DFT results

According to DFT-PBEsol, trigonal Sm2CN2O2(11-20) [No. 164] (film thickness 9.5 Å) has a mean distance to the nearest neighbour of 1.794 Å, a distance between the film's outermost nuclei of 7.497 Å and a shortest distance between two atoms of 1.233 Å.

At the DFT-PBEsol level, hexagonal V4C2PS(11-20) [No. 187] (film thickness 4.6 Å) shows a mean distance to the nearest neighbour of 2.066 Å, a distance between the film's outermost nuclei of 3.795 Å and a shortest distance between two atoms of 1.962 Å.

At the DFT-r2SCAN level, trigonal Sr2NiCu3Si2(11-20) [No. 156] (film thickness 8.1 Å) shows a mean distance to the nearest neighbour of 2.486 Å, a distance between the film's outermost nuclei of 7.075 Å and a shortest distance between two atoms of 2.216 Å.

At the DFT-PBEsol level, rhombohedral ordered GeS0.5Te0.5(11-20) [No. 160] (film thickness 8.0 Å) shows a mean distance to the nearest neighbour of 2.536 Å, a distance between the film's outermost nuclei of 6.337 Å and a shortest distance between two atoms of 2.435 Å.

At the DFT-r2SCAN level, rhombohedral ordered In0.25Al0.75As0.25Sb0.75 [No. 160] (with the lattice vectors of InAl3PSb3) shows a mean distance to the nearest neighbour of 2.596 Å and a mean distance from the As site to its 4 nearest neighbours of 2.591 Å.

According to DFT-HSE06, Cu2CdSiTe4 [Ama2] (+6.75% shear strain between [100] and [010]) has a mean distance to the nearest neighbour of 2.589 Å, a shortest distance from Si to its first shell of neighbours of 2.536 Å and a longest distance from Si to its first shell of neighbours of 2.555 Å.

At the r2SCAN+rVV10 level, a free-standing 2D crystal of orthorhombic PdGeS3 [No. 36] (number of layers: 2) shows a mean distance to the nearest neighbour of 2.257 Å, a height between the outermost atoms of 18.81 Å and a mean spacing of the layers of 10.42 Å.

According to DFT-r2SCAN, orthorhombic La5CoAu2(100) [No. 55] (film thickness 9.0 Å) has a mean distance to the nearest neighbour of 2.877 Å, a distance between the film's outermost nuclei of 7.193 Å and a shortest distance between two atoms of 2.659 Å.

At the DFT-HSE06 level, rhombohedral ordered PbCdS1.5Se0.5 [No. 166] ([1-100], [0001] shear strain component = +2.4%) shows a mean distance to the nearest neighbour of 2.829 Å, a shortest distance from S to its first shell of neighbours of 2.741 Å and a longest distance from S to its first shell of neighbours of 2.967 Å.

At the DFT-r2SCAN level, orthorhombic FePd3Cu(100) [No. 63] (film thickness 3.9 Å) shows a mean distance to the nearest neighbour of 2.512 Å, a distance between the film's outermost nuclei of 2.167 Å and a shortest distance between two atoms of 2.452 Å.

According to DFT-r2SCAN, Ge3Se4O2 [P1] (+2.4% biaxial strain in the (010) plane, other dimensions held) has a mean distance to the nearest neighbour of 2.049 Å, a shortest distance from Ge to its first shell of neighbours of 1.775 Å and a longest distance from Ge to its first shell of neighbours of 1.789 Å.

At the DFT-r2SCAN level, tetragonal TiTe4(110) [No. 124] (film thickness 13.7 Å) shows a mean distance to the nearest neighbour of 2.825 Å, a distance between the film's outermost nuclei of 13.29 Å and a shortest distance between two atoms of 2.689 Å.

At the DFT-PBEsol level, ZrGa2Si [P4/mmm] (on the lattice of ZrGa2Al) shows a mean distance to the nearest neighbour of 2.860 Å and a mean distance from the Si site to its 12 nearest neighbours of 2.870 Å.

At the DFT-HSE06 level, tetragonal Rb2SBr4 [No. 139] ([100], [001] shear strain component = +3%) shows a mean distance to the nearest neighbour of 2.796 Å, a shortest distance from Rb to its first shell of neighbours of 3.540 Å and a longest distance from Rb to its first shell of neighbours of 3.615 Å.

At the DFT-r2SCAN level, orthorhombic Ba3CdO4 [No. 65] (remark: doubtful: two programs disagree under PBEsol) shows a mean distance to the nearest neighbour of 2.463 Å.

According to DFT-r2SCAN, the (101) surface of YV2Al4 [I4/mmm] (8.2 Å film) has a mean distance to the nearest neighbour of 2.570 Å, a distance between the film's outermost nuclei of 6.571 Å and a shortest distance between two atoms of 2.220 Å.